Calculated properties

| compound | space group | functional | remark | result |
|---|---|---|---|---|
| AsTaO4 | Pmn21 | SevenNet-l3i5 (machine-learned potential) | - | unit cell volume 161.8 Å³; number of atoms in the cell 12; volume per atom 13.49 Å³ |
| C₄Mo₂SiTa | No. 156 | SevenNet-l3i5 (machine-learned potential) | doubtful: it relaxed to a cell whose proportions differ from the given one's by over 8% | unit cell volume 101.3 Å³; number of formula units Z 1 |
| La₂Mg₃N₄ | No. 139 | DFT (r2SCAN) | - | unit cell volume 315.7 Å³; number of formula units Z 2 |
| ordered Ge₀.₅Si₂.₅N₄ | No. 6 | PET-MAD-S 1.6 (machine-learned potential) | - | unit cell volume (14 atoms) 149.7 Å³ |
| AlCu₂O₄V | No. 164 | DFT (PBEsol) | doubtful | unit cell volume 79.55 Å³; number of formula units Z 1; volume per atom 9.944 Å³ |
| Ge₈PbSi₃ | No. 156 | DFT (r2SCAN) | - | unit cell volume 280.3 Å³; number of atoms in the cell 12; volume per atom 23.36 Å³ |
| SrMgSe2 | R-3m | PET-MAD-S 1.6 (machine-learned potential) | - | unit cell volume (hexagonal axes, 12 atoms) 303.8 Å³ |
| Co₂Fe₈Si | No. 12 | DFT (r2SCAN) | - | unit cell volume (Z = 2) 252.8 Å³ |
| Ga₆S₂Se₃ | No. 166 | PET-OMat-S (machine-learned potential) | - | unit cell volume (hexagonal axes) 689.2 Å³; number of atoms in the cell 33 |
| C₂Sc₂W | No. 15 | DFT (r2SCAN) | - | unit cell volume 279.6 Å³; number of atoms in the cell 20; volume per atom 13.98 Å³ |
| HfSiSe4 | I41/amd | MACE-MPA-0 (machine-learned potential) | - | unit cell volume (24 atoms) 618.6 Å³; volume per atom 25.78 Å³ |
| AgAuO₂Sn | No. 15 | MACE-MPA-0 (machine-learned potential) | - | unit cell volume (20 atoms) 350.2 Å³; volume per atom 17.51 Å³ |